Calculated properties

Within MACE-MPA-0 (machine-learned potential), W₂MoGe₂Si₄ (Cm, monoclinic) is found to have a lowest optical phonon at the zone centre (negative if imaginary) of 109.6 cm⁻¹.
The (11-20) surface of α-LiAlO2 (R-3m) (9.8 Å film) was studied in PBE0@PBE, where its computed smallest direct gap equals 5.916 eV.